Simulation summary

CuPt2Y2 in Immm
functional: DFT-r2SCAN
E_hull: 61 meV per atom
atomization energy per atom: 5.72 eV per atom
total density of states (TDOS) at EF: 0.45 per eV per atom
bare electronic specific heat coefficient γ: 5.35 mJ/(mol K²)
mass per unit volume: 10.45 g/cm3
spin-orbit-corrected formation energy per atom: -1.007 eV per atom

La2Mg4IrCu in Amm2
functional: DFT-r2SCAN
E_hull: 0.0 meV per atom
atomization energy per atom: 3.56 eV per atom
total density of states (TDOS) at EF: 0.49 per eV per atom
bare electronic specific heat coefficient γ: 9.28 mJ/(mol K²)
mass per unit volume: 5.67 g/cm3
spin-orbit-corrected formation energy per atom: -0.335 eV per atom

Ba3NbO8Sr3 in R-3m
functional: DFT-r2SCAN
E_hull: 90 meV per atom
atomization energy per atom: 5.59 eV per atom
total density of states (TDOS) at EF: 0.21 per eV per atom
bare electronic specific heat coefficient γ: 7.5 mJ/(mol K²)
mass per unit volume: 5.20 g/cm3

K2IrBr6 in Fm-3m
functional: r2SCAN+rVV10
E_hull: 8 meV per atom
atomization energy per atom: 3.12 eV per atom
total density of states (TDOS) at EF: 0.52 per eV per atom
bare electronic specific heat coefficient γ: 10.98 mJ/(mol K²)
mass per unit volume: 4.74 g/cm3
spin-orbit-corrected formation energy per atom: -1.096 eV per atom